Measurements on FeGe2 (CuAl2 type, I4/mcm) at ambient pressure find a = 5.911, c = 4.951 Å. Measurements on FeGe2 (tetragonal, I4/mcm) at ambient pressure find a density of 7.7 g/cm³. With DFT-r2SCAN, we obtain for CuAl2-type FeGe₂ (P = 6 GPa) a lattice constant a of 5.814 Å, a lattice constant c of 4.838 Å, a density of 8.169 g/cm³, a mean distance to the nearest neighbour of 2.480 Å, a shortest distance from Ge to its first shell of neighbours of 2.510 Å and a longest distance from Ge to its first shell of neighbours of 3.110 Å.
With DFT-r2SCAN, we obtain for Sb substituting for Ge (site 2 of 2) in BaCaRh2Ge2 (P4mm) (1 in 8) a lattice constant a of 4.179 Å, a lattice constant c of 8.555 Å, a mean distance from the doped site to its 4 nearest neighbours of 2.622 Å and a change in volume per atom of 1.284 %.